First-principles data

orthorhombic La$_{5}$Ge$_{6}$ in Cmmm by DFT (r2SCAN) => C$_{44}$ 38.6 GPa, C$_{55}$ 65.2 GPa, C$_{66}$ 20.2 GPa
monoclinic silver sulphite in P2$_{1}$/c by DFT (r2SCAN) => vibrational Helmholtz energy A$_{vib}$ at 50 K 61 meV atom⁻¹, vibrational Helmholtz energy A$_{vib}$ at 100 K 57 meV atom⁻¹, vibrational Helmholtz energy A$_{vib}$ at 200 K 39 meV atom⁻¹, vibrational Helmholtz energy A$_{vib}$ at 298 K 12 meV atom⁻¹, vibrational Helmholtz energy A$_{vib}$ at 600 K -105 meV atom⁻¹, vibrational Helmholtz energy A$_{vib}$ at 1000 K -314 meV atom⁻¹
triclinic Ni$_{9}$O$_{10}$ in P$\bar{1}$, temperature: 600 K by r²SCAN+U => upper cut-off frequency enclosing 50% of the integrated spectral thermal conductivity κ(ω) for 100 nm grains 99 cm^-1, upper cut-off frequency enclosing 90% of the integrated spectral thermal conductivity κ(ω) for 100 nm grains 223 cm^-1
orthorhombic Rh$_{6}$Ti$_{5}$Mg in Immm by DFT (r2SCAN) => occupation n_3d per Ti atom 2.8, E$_{F}$-referenced center of mass of the occupied Ti 3d partial DOS -2.92 eV, occupation n_4d per Rh atom 8.4, E$_{F}$-referenced center of mass of the occupied Rh 4d partial DOS -3.52 eV
Lu$_{1.25}$Sc$_{0.75}$O$_{3}$ in Ia$\bar{3}$, random alloy by hybrid DFT (HSE06) => calculated E$_{g}$^SOC 5.52 eV
tetragonal Rh$_{6}$NbHf in P4/mmm by DFT (r2SCAN) => unit-cell edge length a 5.505 Å, unit-cell parameter c 3.885 Å
Bi2Te3-type diindium tritelluride by r²SCAN+rVV10 => formation enthalpy -0.37 eV/atom; vs experiment: In2Te3 (F-43m): formation enthalpy -47.4 kcal/mol (298 K, combustion calorimetry)
tetragonal ReCs$_{2}$Br$_{2}$Cl$_{4}$ in I4/mmm by r²SCAN+rVV10 => antiferromagnetic-to-paramagnetic transition temperature 25 K, magnetic transition temperature from mean-field theory (MFT) 34 K, asymptotic Curie temperature -52 K, spin wave (SW) bandwidth W$_{SW}$ 7.4 meV, maximum magnon velocity 5.7 km s⁻¹, minimum spin-wave velocity 3.2 km s⁻¹